## Hf2CuSn intermetallic (P4/mmm)
HSE12s results
volume of the unit cell: 77.85 Å³
number of atoms in the cell: 4

## ZrSnS3Se (Pmn21)
PET-OMat-S+D3(BJ) (machine-learned potential) results
volume of the conventional unit cell (12 atoms): 278.6 Å³

## La2BiAsO4Te2 (Amm2)
SevenNet-l3i5 (machine-learned potential) results
volume of the conventional unit cell: 416.4 Å³
number of atoms in the cell: 20

## AgMo3 intermetallic (Cmmm)
LDA results
unit cell volume: 122.4 Å³
number of formula units Z: 2

## YGa3N4 (I-42m)
r2SCAN results
volume of the unit cell: 205.8 Å³
number of atoms in the cell: 16
volume per atom: 12.86 Å³

## YZnAl4 intermetallic (F-43m)
mBEEF results
volume of the conventional unit cell: 457.0 Å³
number of atoms in the cell: 24

## Cs2Ag2Si3C (Pmm2)
r2SCAN results
unit cell volume (8 atoms): 356.9 Å³

## La2MoC2 (lanthanum molybdenum carbide) (P42/mnm)
r2SCAN results
volume of the conventional unit cell (Z = 4): 364.6 Å³

## Tl4CdHgSi2Se8 (P-42m)
PBEsol results
conventional cell volume: 418.5 Å³
number of atoms in the cell: 16

## Be7Se2I10 (C222)
r2SCAN results
cell volume V (Z = 2): 1074 Å³
volume per atom: 28.27 Å³

## SnO2 (tin oxide) (P6222)
PBEsol results
unit cell volume: 204.0 Å³
number of formula units Z: 3

## Sr3ReO6 (strontium rhenium oxide) (I4/m)
PBEsol results
volume of the unit cell: 288.4 Å³
number of atoms in the cell: 20
volume per atom: 14.42 Å³

## Ru5Si (ruthenium silicide) (P2/m)
PET-MAD-S 1.6 (machine-learned potential) results
conventional cell volume: 80.36 Å³
number of atoms in the cell: 6
volume per atom: 13.39 Å³

## NbRu5 intermetallic (P-62m)
r2SCAN results
cell volume V: 85.15 Å³
number of formula units Z: 1

## La6CoCl11 (lanthanum cobalt chloride) (P42/n)
r²SCAN+rVV10 results
unit cell volume (72 atoms): 1846 Å³
volume per atom: 25.64 Å³

## Pb2CuPaS5 (Cmc21)
r2SCAN results
unit cell volume (36 atoms): 868.7 Å³
volume per atom: 24.13 Å³